* orthorhombic MgFeAlO$_{4}$ in Imma, orthorhombic, double counting: following, kelvin: 600: r2SCAN+DMFT at 600 K, paramagnetic DMFT spectral gap in the paramagnetic state 4.5 eV, maximum single-axis long-lived local moment of the paramagnetic phase from DMFT 4.71 μ_B, maximum root-mean-square z component of the instantaneous local moment in DMFT 4.74 μ_B
* cubic ZrFe$_{4}$Al in F-43m, cubic: PBEsol+DMFT at 600 K with a fixed double counting, paramagnetic DMFT spectral gap in the paramagnetic state 0.0 eV, effective mass enhancement from dynamical mean-field theory 2.58, γ$_{DMFT}$ per f.u. 64.6 mJ/(mol K²), maximum root-mean-square z component of the instantaneous local moment in DMFT 2.06 μ_B, maximum single-axis long-lived local moment of the paramagnetic phase from DMFT 1.10 μ_B
* hexagonal Ni$_{4}$SeS$_{3}$ in P-6m2, hexagonal, double counting: fixed, bands: r2scan, kelvin: 600: r2SCAN+DMFT at 600 K with a fixed double counting, paramagnetic DMFT spectral gap in the paramagnetic state 0.0 eV, maximum single-axis long-lived local moment of the paramagnetic phase from DMFT 0.25 μ_B, maximum root-mean-square z component of the instantaneous local moment in DMFT 1.10 μ_B
* ZrTi2Ga4 in I4/mmm: PBEsol+DMFT at 600 K with a fixed double counting, paramagnetic DMFT spectral gap in the paramagnetic state 0.0 eV, effective mass enhancement from dynamical mean-field theory 1.20, γ$_{DMFT}$ per f.u. 14.3 mJ/(mol K²), maximum root-mean-square z component of the instantaneous local moment in DMFT 1.65 μ_B, maximum single-axis long-lived local moment of the paramagnetic phase from DMFT 0.30 μ_B
* orthorhombic SnVO$_{4}$ in Cmmm, orthorhombic, double counting: fixed, bands: pbesol, kelvin: 600: PBEsol+DMFT at 600 K with a fixed double counting, paramagnetic DMFT spectral gap in the paramagnetic state 0.41 eV, maximum single-axis long-lived local moment of the paramagnetic phase from DMFT 1.02 μ_B, maximum root-mean-square z component of the instantaneous local moment in DMFT 1.59 μ_B
* cubic CoNi$_{2}$Zn in Fm-3m, cubic, double counting: fixed, kelvin: 300: PBEsol+DMFT at 300 K with a fixed double counting, paramagnetic DMFT spectral gap in the paramagnetic state 0.0 eV, maximum single-axis long-lived local moment of the paramagnetic phase from DMFT 1.70 μ_B, maximum root-mean-square z component of the instantaneous local moment in DMFT 1.88 μ_B
* hexagonal Mn$_{2}$BN in P-6m2, hexagonal, double counting: fixed, bands: pbesol, kelvin: 600: PBEsol+DMFT at 600 K with a fixed double counting, paramagnetic DMFT spectral gap in the paramagnetic state 0.0 eV, effective mass enhancement from dynamical mean-field theory 1.33, γ$_{DMFT}$ per f.u. 7.2 mJ/(mol K²), long-time local moment from DMFT 0.23 μ_B, maximum root-mean-square z component of the instantaneous local moment in DMFT 1.87 μ_B
* B2 PdAl, u: 3.0, double counting: fixed, bands: r2scan, kelvin: 600: r2SCAN+DMFT at 600 K with U = 3 eV and a fixed double counting, paramagnetic DMFT spectral gap in the paramagnetic state 0.0 eV, effective mass enhancement from dynamical mean-field theory 1.00, γ$_{DMFT}$ per f.u. 1.2 mJ/(mol K²), maximum single-axis long-lived local moment of the paramagnetic phase from DMFT 0.00 μ_B
* tetragonal Fe$_{3}$Si$_{5}$ in I4/mcm, tetragonal, double counting: fixed, bands: pbesol, kelvin: 600: PBEsol+DMFT at 600 K with a fixed double counting, paramagnetic DMFT spectral gap in the paramagnetic state 0.0 eV, effective mass enhancement from dynamical mean-field theory 1.30, γ$_{DMFT}$ per f.u. 11.2 mJ/(mol K²), maximum single-axis long-lived local moment of the paramagnetic phase from DMFT 0.23 μ_B, maximum root-mean-square z component of the instantaneous local moment in DMFT 1.63 μ_B
* orthorhombic TaFeAs in Pnma, orthorhombic: r2SCAN+DMFT at 600 K with a fixed double counting, paramagnetic DMFT spectral gap in the paramagnetic state 0.0 eV, effective mass enhancement from dynamical mean-field theory 1.28, γ$_{DMFT}$ per f.u. 2.6 mJ/(mol K²), instantaneous local moment from dynamical mean-field theory 1.705 μ_B, long-time local moment from DMFT 0.16 μ_B
* Ti2GaN in P63/mmc: r2SCAN+DMFT at 600 K with a fixed double counting, paramagnetic DMFT spectral gap in the paramagnetic state 0.0 eV, effective mass enhancement from dynamical mean-field theory 1.20, γ$_{DMFT}$ per f.u. 4.7 mJ/(mol K²), maximum root-mean-square z component of the instantaneous local moment in DMFT 1.53 μ_B, maximum single-axis long-lived local moment of the paramagnetic phase from DMFT 0.10 μ_B
* orthorhombic NiPd$_{4}$Se in Cmmm, orthorhombic, double counting: fixed, bands: pbesol, kelvin: 600: PBEsol+DMFT at 600 K with a fixed double counting, paramagnetic DMFT spectral gap in the paramagnetic state 0.0 eV, maximum single-axis long-lived local moment of the paramagnetic phase from DMFT 0.80 μ_B, maximum root-mean-square z component of the instantaneous local moment in DMFT 1.05 μ_B